Computed values

Crystal  Symmetry  Functional  Remark  Result
CsNbBr$_6$  F$\bar{4}$3m, no. 216  r2SCAN+rVV10  -  ρ$_{calc}$ 3.97 g cm⁻³; energy relative to competing phases 34 meV per atom; cohesive energy 3.35 eV/atom
In2Sb2AlP5  Cm  SevenNet-l3i5 (machine-learned potential)  doubtful: it relaxed to a cell whose proportions differ from the given one's by over 8%; without LO-TO splitting  ω$_{max}$(Γ) 413 cm^-1
ZnFe$_4$F$_{14}$  C2, no. 5  r2SCAN+U  -  net magnetization 0.00 Bohr magnetons per atom
PmErIn$_2$  Fm$\bar{3}$m, no. 225  r²SCAN  -  V/N 26.8 A^3/atom